Crystal; Symmetry; Functional; Remark; Result
Na6Hf2O7; No. 2; r2SCAN+rVV10; -; cell volume (15 atoms) 191.1 Å³
TiNbNi2Si4; No. 99; r2SCAN meta-GGA; -; "cell volume 107.9 Å³; number of atoms in the cell 8; volume per atom 13.49 Å³"
AlClBr2; No. 1; r2SCAN+D3(BJ); -; "cell volume 205.3 Å³; number of atoms in the cell 8"
Ca2As3; No. 13; r2SCAN meta-GGA; -; cell volume (Z = 8) 962.0 Å³
Cd15CrSi16N32; No. 1; r2SCAN meta-GGA; -; "cell volume 753.9 Å³; number of formula units Z 1; volume per atom 11.78 Å³"
Ca7SeBr12; No. 148; r2SCAN+rVV10; -; "cell volume (hexagonal axes) 1951 Å³; number of atoms in the cell 60"
SrMn4O9; No. 59; PBE+U; -; "cell volume 326.2 Å³; number of formula units Z 2"
rock-salt MnO; Fm-3m; GGA-PBE; not the ground state; "cell volume 87.92 Å³; number of atoms in the cell 8; volume per atom 10.99 Å³"